Crystal	Space group	Theory	Result
RbW2O6	Fd-3m	r²SCAN	volume of the conventional unit cell (72 atoms) 1093 Å³
Fe-Co compound Fe3Co4	P4/mmm, no. 123	r²SCAN	volume of the conventional unit cell (Z = 2) 159.0 Å³
Sc6InN7	I4/mmm	PET-OMAD-S (machine-learned potential)	volume of the conventional unit cell (28 atoms) 318.0 Å³
Na2ZnSiS2Se2	Fmm2, no. 42	SCAN+rVV10	volume of the conventional unit cell (32 atoms) 759.0 Å³
SbSe2	C2/m	r²SCAN+rVV10	volume of the conventional unit cell (Z = 8) 695.3 Å³
lanthanum copper silicide La8CuSi2	C2/m, no. 12	r²SCAN	volume of the conventional unit cell 659.3 Å³; number of formula units Z 2; volume per atom 29.97 Å³
lead chromium oxide Pb2CrO5	C2/m, no. 12	r²SCAN	volume of the conventional unit cell (32 atoms) 520.6 Å³
manganese aluminum germanide Mn2AlGe2	P4/nmm, no. 129	r²SCAN	volume of the conventional unit cell (Z = 2) 155.8 Å³
N-phase NaNbO3	-	PET-OMAD-S (machine-learned potential)	volume of the conventional unit cell (hexagonal axes) 359.5 Å³; number of atoms in the cell 30
HgSbAs	C2/m, no. 12	r²SCAN+D3(BJ)	volume of the conventional unit cell (Z = 4) 323.5 Å³
MgBe2Zn2S5	R3m	r²SCAN	volume of the conventional unit cell (hexagonal axes) 542.5 Å³; number of atoms in the cell 30; volume per atom 18.08 Å³
Ag2In2GeSe6	Cc	rVV10	volume of the conventional unit cell (Z = 4) 1209 Å³; volume per atom 27.47 Å³